Calculated properties

compound & symmetry & functional & remark & net moment [μB/formula unit] \\
\hline
Ca$_3$Ni$_4$B$_4$N$_3$ & I4/mmm & r²SCAN & - & 0.00 \\
Pu4S3OF4 & I-42m & BEEF-vdW & another spin order may be lower & 20.00 \\
Y2Mg3In3 & Pmmm & r2SCAN+rVV10 & - & 0.00 \\
orpiment (As$_2$S$_3$) & P2$_1$/c & r2SCAN+rVV10 & - & 0.00 \\
CuZn$_3$AlS$_5$ & P1 & r2SCAN+rVV10 & - & 0.00 \\
BaZn$_2$Si$_2$ & I4/mmm & r²SCAN & - & 0.00 \\
KAgPtF$_6$ & P3m1 & r²SCAN & - & 0.00 \\
Sc$_4$Ga$_4$O$_{11}$ & P1 & r2SCAN+rVV10 & - & 0.00 \\
TaFeRh$_6$ & P4/mmm & mBEEF & - & 3.87 \\
Li3Fe4NbO8 & C2/m & PBE+U & - & 0.00 \\
Rb2MnCl4 & I4/mmm & r2SCAN+rVV10 & - & 0.00 \\
D022 TaAl$_3$ & - & r²SCAN & - & 0.00 \\
MnSbO$_3$ & R3m & PBEsol & another spin order may be lower & 4.0 \\
AlCrTa2O8 & Imm2 & HSE06 & - & 0.00 \\
CaLaMnRuO$_6$ & Pc & r2SCAN+U & - & 2.0 \\
TaNiP & Pnma & PBEsol & - & 0.00 \\
MgPd$_8$Pt$_2$ & C2/m & r²SCAN & - & 1.28 \\
Fe$_4$PbAs & P4mm & PBEsol & another spin order may be lower & 9.18 \\
RbFeSe2 & I-4m2 & HSE06 & not the ground state; doubtful: it relaxed to a cell whose proportions differ from the given one's by over 8% & 5.0 \\
Cu$_2$CoF$_4$ & P4$_1$22 & PBE+U & - & 0.00 \\
β-Li3N & P63/mmc & r2SCAN+rVV10 & - & 0.00 \\
Li$_3$Ga$_2$O$_3$(BO$_3$) & Cmc2$_1$ & r2SCAN+rVV10 & - & 0.00 \\
Mo$_2$GaC MAX phase & - & revTPSS & - & 0.00 \\
Na$_4$Ag$_3$Al$_{10}$Si$_4$ & P4/nmm & r²SCAN & - & 0.00 \\
Hf3GeO8 & I-42m & r2SCAN+rVV10 & - & 0.00 \\
Ti$_3$Re$_3$Si$_2$B & P-62m & PBE & - & 0.00 \\
Pd$_{13}$Ge$_2$ & P-1 & r²SCAN & - & 0.00 \\
SrCaNi$_{10}$ & Pmmm & r²SCAN & - & 5.18 \\
Ba$_6$Re$_2$N$_6$O & R-3 & PBEsol+SOC & doubtful & 0.05 \\
CsAlVF$_6$ & F-43m & r²SCAN & - & 3.00 \\
Mg$_3$Zn$_4$Ge$_4$TeO$_{18}$ & P3 & r²SCAN & - & 0.00 \\
Pt3SbP & P4mm & r²SCAN & - & 0.00 \\